DFT results

[DFT (PBEsol)] MgGeN₂ (No. 166): hole eff. mass (directional harmonic avg.) = 0.693 m0, Voigt–Reuss–Hill shear modulus = 152.7 GPa, E_VRH = 364.4 GPa, second-order elastic constant C11 = 454.8 GPa, second-order elastic constant C12 = 114.2 GPa
[rev-vdW-DF2] B1 SrS: hole eff. mass (directional harmonic avg.) = 0.518 m0
[GLLB-SC] BeHg3Zn2Te6 (Cm): hole eff. mass (directional harmonic avg.) = 0.107 m0
[mBJ] Cd₂HgSe₃ (No. 119): hole eff. mass (directional harmonic avg.) = 0.297 m0
[AM05] GeSi₅N₈ (No. 6): hole eff. mass (directional harmonic avg.) = 1.041 m0
[optB88-vdW] CdZnS2 (P-3m1) (remark: doubtful): hole eff. mass (directional harmonic avg.) = 1.111 m0
[GFN1-xTB (tight binding)] SiC (No. 156), under an applied pressure of 5 GPa: hole eff. mass (directional harmonic avg.) = 0.931 m0; vs measured: SiC (alpha, wurtzite, P63mc) at ambient pressure: hole mass = 1 m_e (300 K)
[DFT (PBE)] ScInGaN₃ (No. 156): hole eff. mass (directional harmonic avg.) = 0.670 m0
[DFT (PBEsol)] Ga₂Al₂GeO₈ (No. 12): hole eff. mass (directional harmonic avg.) = 2.992 m0, Voigt–Reuss–Hill shear modulus = 90.60 GPa, E_VRH = 230.6 GPa, Voigt-Reuss-Hill Poisson ratio ν_VRH = 0.273, longitudinal sound velocity vl (polycrystalline) = 7.710 km s⁻¹
[r2SCAN meta-GGA] NaLaSn₂O₆ (No. 123) (remark: doubtful): hole eff. mass (directional harmonic avg.) = 1.947 m0
[r²SCAN+D3(BJ)] Zn₂PI (No. 156): hole eff. mass (directional harmonic avg.) = 0.285 m0
[rSCAN] InAl₃As₄ (No. 160): hole eff. mass (directional harmonic avg.) = 0.250 m0
[PW91] T2-MgAl₂C₂, under an applied pressure of 8 GPa: hole eff. mass (directional harmonic avg.) = 0.623 m0
[DFT (PBEsol)] AgTaO₃ (No. 167), +1.5% [0001] uniaxial strain: hole eff. mass (directional harmonic avg.) = 1.542 m0, E(ε) − E(0) = 1.269 meV/atom, σ_uniaxial (tensile > 0) = 2.437 GPa
[DFT (PBE)] Sr₂BiNbO₆ (No. 25), cell parameters taken from Ba₂BiNbO₆ (remark: doubtful): hole eff. mass (directional harmonic avg.) = 0.991 m0
[DFT (PBE)] Rb₂SrSnBr₆ (No. 14): hole eff. mass (directional harmonic avg.) = 0.321 m0